formula  symmetry  theory  result
MnCrS4  No. 10  r²SCAN+rVV10  states at the Fermi level per eV per atom of its element (Mn 3d) 0.078; states at the Fermi level per eV per atom of its element (Cr 3d) 0.51; states at the Fermi level per eV per atom of its element (S 3p) 0.37
Ca2Ir3PdSn4  No. 115  r2SCAN  states at the Fermi level per eV per atom of its element (Ca 3d) 0.46; states at the Fermi level per eV per atom of its element (Ir 5d) 0.75; states at the Fermi level per eV per atom of its element (Pd 4d) 0.38; states at the Fermi level per eV per atom of its element (Sn 5s) 0.059; states at the Fermi level per eV per atom of its element (Sn 5p) 0.52